At the r2SCAN with HSE06 band edges level, a H vacancy in H3NNaO3P (space group P63) (assuming phase equilibrium with the bulk decomposition products) shows a formation energy in the +1 charge state with the Fermi level at the valence band maximum of 1.15 eV, a formation energy in the 0 charge state with the Fermi level at the valence band maximum of 2.43 eV and a formation energy in the -1 charge state with the Fermi level at the valence band maximum of 4.75 eV. According to r2SCAN+U, O11PbV6 (space group Cc) has a fully spin-polarised energy range at the top of the valence band of 0.07 eV and an energy of the other spin channel's band edge above the conduction band minimum of 0.73 eV.